First-principles data

compound; symmetry; functional; result
MgMn2Pd5 intermetallic; I4/mmm, No. 139; DFT (r2SCAN); "energy above hull 7 meV/atom; cohesive energy 4.11 eV/atom; states at Fermi level 0.26 per eV per atom; unenhanced Sommerfeld coefficient 4.96 mJ/(mol K²); density 9.21 g/cm³"
Ba10Cu5O17; P-1; DFT (r2SCAN); "energy above hull 40 meV/atom; cohesive energy 4.84 eV/atom; states at Fermi level 0.26 per eV per atom; unenhanced Sommerfeld coefficient 19.8 mJ/(mol K²); density 6.24 g/cm³"
BaMoCoP2; I-4m2; DFT (r2SCAN); "energy above hull 39 meV/atom; cohesive energy 4.64 eV/atom; states at Fermi level 0.64 per eV per atom; unenhanced Sommerfeld coefficient 7.60 mJ/(mol K²); density 5.92 g/cm³"
Y6Ni2Al intermetallic; Immm, No. 71; DFT (r2SCAN); "energy above hull 0.0 meV/atom; cohesive energy 4.48 eV/atom; states at Fermi level 0.88 per eV per atom; unenhanced Sommerfeld coefficient 18.63 mJ/(mol K²); density 4.98 g/cm³"
MgPt2Al9 intermetallic; I41/amd, No. 141; DFT (r2SCAN); "energy above hull 114 meV/atom; cohesive energy 4.18 eV/atom; states at Fermi level 0.24 per eV per atom; unenhanced Sommerfeld coefficient 6.8 mJ/(mol K²); density 5.46 g/cm³; formation energy with spin-orbit coupling -0.392 eV/atom"
silver palladium oxide (AgPd4O8); R-3m, No. 166; DFT (r2SCAN); "energy above hull 87 meV/atom; cohesive energy 3.62 eV/atom; states at Fermi level 0.18 per eV per atom; unenhanced Sommerfeld coefficient 5.3 mJ/(mol K²); density 6.04 g/cm³"
Sc12Ni6Sn intermetallic; Im-3, No. 204; DFT (r2SCAN); "energy above hull 10 meV/atom; cohesive energy 4.60 eV/atom; states at Fermi level 1.07 per eV per atom; unenhanced Sommerfeld coefficient 48.1 mJ/(mol K²); density 4.57 g/cm³; formation energy with spin-orbit coupling -0.419 eV/atom"
Pt2HfIn; P63/mmc; DFT (r2SCAN); "energy above hull 50 meV/atom; cohesive energy 5.96 eV/atom; states at Fermi level 0.46 per eV per atom; unenhanced Sommerfeld coefficient 4.36 mJ/(mol K²); density 15.33 g/cm³; formation energy with spin-orbit coupling -0.912 eV/atom"
La6Ge3N2; I4/mmm, No. 139; DFT (r2SCAN); "energy above hull 38 meV/atom; cohesive energy 5.21 eV/atom; states at Fermi level 0.20 per eV per atom; unenhanced Sommerfeld coefficient 5.1 mJ/(mol K²); density 5.97 g/cm³"
magnesium palladium arsenide (Mg3Pd7As4); C2/m, No. 12; DFT (r2SCAN); "energy above hull 43 meV/atom; cohesive energy 3.76 eV/atom; states at Fermi level 0.36 per eV per atom; unenhanced Sommerfeld coefficient 11.9 mJ/(mol K²); density 7.97 g/cm³"
Sr5InAl5; P-6m2; DFT (r2SCAN); "energy above hull 0.0 meV/atom; cohesive energy 3.01 eV/atom; states at Fermi level 0.58 per eV per atom; unenhanced Sommerfeld coefficient 15.1 mJ/(mol K²); density 3.55 g/cm³"
Nb4Rh5In; P4/mmm; DFT (r2SCAN); "energy above hull 23 meV/atom; cohesive energy 5.99 eV/atom; states at Fermi level 0.71 per eV per atom; unenhanced Sommerfeld coefficient 16.8 mJ/(mol K²); density 10.51 g/cm³"
Y2NiIr4Ga3; P-4m2; DFT (r2SCAN); "energy above hull 80 meV/atom; cohesive energy 5.67 eV/atom; states at Fermi level 0.53 per eV per atom; unenhanced Sommerfeld coefficient 12.6 mJ/(mol K²); density 11.59 g/cm³; formation energy with spin-orbit coupling -0.670 eV/atom"
YPt4Ga2; P42/mnm; DFT (r2SCAN); "energy above hull 58 meV/atom; cohesive energy 5.55 eV/atom; states at Fermi level 0.32 per eV per atom; unenhanced Sommerfeld coefficient 5.25 mJ/(mol K²); density 13.99 g/cm³; formation energy with spin-orbit coupling -0.871 eV/atom"
vanadium tungsten silicide (V5W5Si6); Amm2, No. 38; DFT (r2SCAN); "energy above hull 0.0 meV/atom; cohesive energy 6.15 eV/atom; states at Fermi level 0.66 per eV per atom; unenhanced Sommerfeld coefficient 24.8 mJ/(mol K²); density 10.37 g/cm³; formation energy with spin-orbit coupling -0.437 eV/atom"
SrRh6SiP3; P-6m2; DFT (r2SCAN); "energy above hull 38 meV/atom; cohesive energy 5.39 eV/atom; states at Fermi level 0.44 per eV per atom; unenhanced Sommerfeld coefficient 11.4 mJ/(mol K²); density 8.62 g/cm³"